DFT results

Task: estimate the rev-vdW-DF2 result for orthorhombic Ru2V in #71 (-1.6% (100) biaxial strain).
Answer: calculated Eg 0.00 eV

Task: estimate the r²SCAN result for cubic InRuCoTa in #216.
Answer: density of states at the Fermi level with spin-orbit coupling 0.37 per eV per atom

Q: What does r2SCAN+rVV10 give for non-crystalline SiO2-Al2O3-SrO (molar ratio 73.2:9.3:17.5) (remark: a learned potential made the glass)?
A: The material density is 2.753 g/cm3, the Young's modulus E is 61.726 GPa, the mean cation coordination number is 4.433, the mean bond length is 1.887 Å and the ΔE_form is -3.081 eV per atom.

Task: estimate the r2SCAN with spin–orbit coupling result for monoclinic Al4RhFe2 in #10.
Answer: magnetocrystalline anisotropy constant 0.14 MJ/m³

Task: estimate the r²SCAN result for Nb5S4 in I4/m.
Answer: reflectivity at 450 nm 51 %, reflectivity at 550 nm 51 %, reflectivity at 633 nm 54 % and reflectivity at 650 nm 54 %

Task: estimate the r²SCAN result for monoclinic GaLa2N3 in #15.
Answer: mh at 31° to the (001) plane normal 0.58 m₀, mh* along b 1.9 m₀ and m* of holes at 31° from the a-axis 3.1 m₀

Q: What does r2SCAN shifted to the HSE06 gap give for orthorhombic AgLiSe in #31?
A: The calculated energy difference ΔE (absorption onset minus band gap) is 0.06 eV, the direct absorption onset at α = 10 μm⁻¹ is 3.22 eV, the direct absorption coefficient at 589 nm is 2.4 per μm and the maximum theoretical PV efficiency for a 0.5-micrometer-thick absorber (direct absorption only) is 27.5 %.

Q: What does r2SCAN+rVV10 give for non-crystalline C63B20N17 (2.877 g/cm3) (remark: a learned potential made the glass; this method failed its lab check; its conductivities tend to be low)?
A: The kAF (T = 600 K) is 3.01 W/mK.

Task: estimate the r²SCAN result for monoclinic RhAuSr2O6 in #12.
Answer: formation energy relative to the convex hull 60 meV atom⁻¹, cohesive energy per atom 4.57 eV per atom, D_calc 6.87 g/cm3 and DFT+SOC formation energy -1.628 eV per atom

Task: estimate the r²SCAN result for monoclinic Ta6O in #12.
Answer: frequency of the lowest Γ-point optical mode (negative values denote imaginary frequencies) 98.67 cm⁻¹

Task: estimate the r²SCAN result for monoclinic Sc2Ca2O5 in #12.
Answer: calculated smallest direct gap 4.16 eV

Q: What does r2SCAN+rVV10 shifted to the HSE06 gap give for CsCu2I3 in Cmcm?
A: The direct absorption onset at α = 1 μm⁻¹ is 3.70 eV, the calculated energy difference ΔE (absorption onset minus band gap) is 0.47 eV, the direct absorption onset at α = 10 μm⁻¹ is 4.28 eV, the direct absorption coefficient at 589 nm is 0.00 per μm and the maximum theoretical PV efficiency for a 0.5-micrometer-thick absorber (direct absorption only) is 1.3 %.

Task: estimate the HSE result for tetragonal PtIr2Ti3 in #123 (+2.4% (001) biaxial strain).
Answer: frequency of the lowest Γ-point optical mode (negative values denote imaginary frequencies) 52.78 cm⁻¹

Task: estimate the r²SCAN result for orthorhombic Sn3Ti7O20 in #65.
Answer: formation energy relative to the convex hull 37 meV atom⁻¹, cohesive energy per atom 6.16 eV per atom, D_calc 5.13 g/cm3 and DFT+SOC formation energy -2.850 eV per atom

Q: What does r²SCAN give for monoclinic PbNaRb3O4 in #14?
A: The B/G ratio is 2.12, the longitudinal elastic wave velocity (vl) is 3.38 km s⁻¹, the transverse elastic wave velocity vt is 1.82 km s⁻¹, the average acoustic velocity is 2.03 km s⁻¹, the Debye temperature is 219 K and the minimum lattice thermal conductivity κ_min is 0.51 W/mK.

Task: estimate the r2SCAN+rVV10 result for monoclinic Pa2CeNa3Se6 in #12.
Answer: average QTAIM charge of Na 0.86 e, average QTAIM charge of Ce 1.69 e, average QTAIM charge of Pa 1.90 e and average QTAIM charge of Se -1.35 e

Task: estimate the HSE result for a Ga vacancy paired with a Si-on-Ga substitution in GaAs.
Answer: acceptor ionization energy (0/-) 0.25 eV, E_CBM - E(0/-) 1.10 eV, E(-/2-) - E_VBM 0.48 eV and E_CBM - E(-/2-) 0.87 eV

Task: estimate the r2SCAN+rVV10 result for Im-3m Ta(110) on Pnma Sb2Se3(100) (remark: this method failed a lab check: work of separation).
Answer: work of separation 2.57 J/m2

Q: What does r²SCAN give for the (110) surface of Ba2Cu3VS6 in C2/c (ending in S over S and Ba, from the bulk band edges)?
A: The surface electron affinity is 4.06 eV.

Q: What does r2SCAN+rVV10 with HSE06 band edges give for trigonal CaSb2O6(10-12) covered by TiO2(112) [I41/amd]?
A: The valence band offset (TiO2 relative to CaSb2O6) is 0.0185 eV and the conduction band offset (TiO2 relative to CaSb2O6) is -1.19 eV.

Task: estimate the GGA-PBEsol result for ScTi2InC in P4/mmm.
Answer: DOS within ~0.4 eV of EF 0.666 states/eV per atom

Q: What does r²SCAN give for tetragonal Rh4Ni5V4 in #87?
A: The absorptive part ε2 of the interband dielectric function averaged from 800 to 2500 nm is 61.

Task: estimate the r²SCAN result for Ba4MgZn3 in P4/mmm.
Answer: n(Ba 5p) per atom summed over filled states 6.0, occupied Ba 5p band centre relative to EF -14.15 eV, n(Zn 3d) per atom summed over filled states 10 and occupied Zn 3d band centre relative to EF -7.17 eV

Task: estimate the r²SCAN result for orthorhombic ordered GaTa0.5Nb0.5O4 in #65.
Answer: average electron effective mass 0.70 m₀